C38H32F2N2Si2 (P-1, triclinic); r2SCAN+rVV10; Vzz(F) 10.6 ×10²¹ V/m²; electric field gradient asymmetry η at the fluorine nucleus 0.02
Fr2K4Fe2O5 (C2/m, monoclinic); r2SCAN+U; Vzz(Fr) 21.6 ×10²¹ V/m²; electric field gradient asymmetry η at the francium nucleus 0.97; Vzz(Fe) -6.83 ×10²¹ V/m²; electric field gradient asymmetry η at the iron nucleus 0.91
LaSc3Se6 (P2_1/m, monoclinic); r²SCAN; Vzz(La) -2.97 ×10²¹ V/m²; electric field gradient asymmetry η at the lanthanum nucleus 0.41; La quadrupolar coupling magnitude 14.8 MHz; highest zero-field quadrupole resonance frequency of the La nuclei 3.12 MHz
LaCuAuSn2 (P4/nmm, tetragonal); r²SCAN; Vzz(La) 1.60 ×10²¹ V/m²; electric field gradient asymmetry η at the lanthanum nucleus 0.00; La quadrupolar coupling magnitude 7.97 MHz; highest zero-field quadrupole resonance frequency of the La nuclei 1.71 MHz